Task: estimate the r2SCAN+rVV10 result for CoO₆V₃ (No. 146).
Answer: cell volume V (hexagonal axes) 291.6 Å³ and number of atoms in the cell 30

Task: estimate the MACE-MPA-0 (machine-learned potential) result for LaFeO3 (R-3c).
Answer: cell volume V (hexagonal axes) 376.5 Å³ and number of formula units Z 6

Task: estimate the HSE06+D3 result for GeAs (C2/m).
Answer: cell volume V 523.0 Å³, number of atoms in the cell 24 and volume per atom 21.79 Å³

Task: estimate the MACE-MPA-0 (machine-learned potential) result for orthorhombic gersdorffite (nickel arsenic sulfide).
Answer: cell volume V 185.3 Å³ and number of formula units Z 4

Q: What does r2SCAN give for Sn2SSe (R-3m)?
A: The cell volume V (hexagonal axes) is 310.2 Å³ and the number of formula units Z is 3.

Q: What does r2SCAN give for Ba₄Co₂Cu₄O₄S₃Se (No. 38) (remark: doubtful)?
A: The cell volume V (36 atoms) is 631.5 Å³.

Q: What does PET-MAD-S 1.6 (machine-learned potential) give for AlCdSbTe (No. 8)?
A: The cell volume V (Z = 2) is 256.8 Å³ and the volume per atom is 32.10 Å³.

Task: estimate the r2SCAN+rVV10 result for Ge3TeSe2 (P-3m1).
Answer: cell volume V 302.9 Å³, number of formula units Z 2 and volume per atom 25.24 Å³

Q: What does PBEsol give for Zr2CO (Pmma)?
A: The cell volume V (8 atoms) is 97.90 Å³.

Task: estimate the SevenNet-l3i5 (machine-learned potential) result for CoHfSi (No. 216).
Answer: cell volume V 194.4 Å³, number of formula units Z 4 and volume per atom 16.20 Å³

Task: estimate the SCAN result for Sr2SnS3F2 (Pnma).
Answer: cell volume V 663.0 Å³ and number of atoms in the cell 32

Q: What does r2SCAN+rVV10 give for Ag₂Se₄W (No. 121)?
A: The cell volume V is 372.4 Å³ and the number of formula units Z is 2.